Computed values

| Compound | Symmetry | Theory | Volume [A^3/atom] |
|---|---|---|---|
| SbP5 | P21/m | r2SCAN meta-GGA | 22 |